First-principles data

## dimanganese nitride in P6_3/mmc
HISS results
volume of the unit cell (Z = 2): 51.55 Å³
volume per atom: 8.591 Å³

## Y3InGa3AlN8 in C222
DFT (PBEsol) results
unit cell volume: 375.2 Å³
number of formula units Z: 2